Simulation summary

r²SCAN predicts that Ga3Ti2 (P4/m) has a cell volume V (Z = 2) of 154.8 Å³ and a volume per atom of 15.48 Å³.
HSE06 gives Cd2Zn2STe3 (C2) a cell volume V of 469.9 Å³ and a number of formula units Z of 2.
rVV10 gives W2S3Se (R3m) a cell volume V (hexagonal axes) of 692.7 Å³ and a number of formula units Z of 6.
rVV10 predicts that ordered Hf0.25Zr0.75Br2 (R3m) has a cell volume V (hexagonal axes, 36 atoms) of 909.8 Å³ and a volume per atom of 25.27 Å³.